Calculated properties

Compound	Space group	Theory	Result
Rh$_{5}$Cu$_{2}$GaB$_{2}$ (rhodium copper gallium boride)	P4/mbm	r2SCAN	R at λ = 450 nm 50 %; R at λ = 550 nm 51 %; R at λ = 633 nm 51 %; R at λ = 650 nm 52 %
HfPt5As	P4/mmm	r2SCAN	Hf 5d PDOS per atom integrated over occupied states 2.8; Hf 5d-band center vs. E$_{F}$ (occupied states) -4.47 eV; Pt 5d PDOS per atom integrated over occupied states 8.9; Pt 5d-band center vs. E$_{F}$ (occupied states) -4.13 eV; As 4s PDOS per atom integrated over occupied states 1.7; As 4s-band center vs. E$_{F}$ (occupied states) -12.78 eV